Task: estimate the optB88-vdW result for YbPdCu4 intermetallic [F-43m].
Answer: unit cell volume 344.9 Å³ and number of formula units Z 4

Task: estimate the DFT (PBEsol) result for Sn7Se5Te2 [R-3m].
Answer: unit cell volume (hexagonal axes) 1157 Å³, number of atoms in the cell 42 and volume per atom 27.54 Å³

Q: What does SevenNet-l3i5 (machine-learned potential) give for scandium lead niobium oxide (ScPb2NbO6) [Pmm2]?
A: The unit cell volume (Z = 1) is 144.0 Å³.

Q: What does PET-OMat-S (machine-learned potential) give for rocksalt TaC [Fm-3m]?
A: The unit cell volume (8 atoms) is 89.77 Å³.

Q: What does BLYP+D4 give for Be2Zn2STe3 [Pmm2]?
A: The unit cell volume is 183.5 Å³, the number of formula units Z is 1 and the volume per atom is 22.94 Å³.

Task: estimate the hybrid DFT (HSE06) result for scandium yttrium aluminum nitride (Sc2YAl2N5) [R3m].
Answer: unit cell volume (hexagonal axes) 320.6 Å³, number of atoms in the cell 30 and volume per atom 10.69 Å³

Task: estimate the hybrid DFT (HSE06) result for BaBeAsH [P3m1].
Answer: unit cell volume 73.00 Å³ and number of atoms in the cell 4

Task: estimate the DFT (r2SCAN) result for nickel titanium nitride (NiTi7N8) [P2_1/m].
Answer: unit cell volume (Z = 2) 317.8 Å³

Task: estimate the r²SCAN+SOC result for TaRh [P2/m].
Answer: unit cell volume 94.07 Å³ and number of formula units Z 3

Q: What does DFT (PBEsol) give for magnesium scandium titanium oxide (MgSc2TiO) [P4/mmm]?
A: The unit cell volume (5 atoms) is 81.57 Å³ and the volume per atom is 16.31 Å³.

Q: What does PET-OMat-S (machine-learned potential) give for aluminum antimonide (AlSb) [F-43m]?
A: The unit cell volume (Z = 4) is 241.8 Å³.

Task: estimate the CHGNet 0.3.0 (machine-learned potential) result for cubic SrSnO3 [Pm-3m].
Answer: unit cell volume (5 atoms) 69.65 Å³

Q: What does PET-OMAD-S (machine-learned potential) give for Mo10B4AsP [I422]?
A: The unit cell volume (Z = 2) is 396.6 Å³.

Task: estimate the r²SCANh result for sodium aluminum phosphide (Na3AlP2) [Ibam].
Answer: unit cell volume (24 atoms) 533.8 Å³ and volume per atom 22.24 Å³

Task: estimate the DFT (PBEsol) result for V8FeCoZn2 intermetallic [I4/mmm].
Answer: unit cell volume 302.5 Å³ and number of atoms in the cell 24

Task: estimate the DFT-LDA result for TiSSe [P3m1].
Answer: unit cell volume 228.3 Å³, number of atoms in the cell 12 and volume per atom 19.03 Å³